hybrid DFT (HSE06) run on SrCa(CO3)2 [Pmc21, No. 26], (010) surface plane, top layer O, then C, from the bulk band edges finished: VBM depth below vacuum = 7.95 eV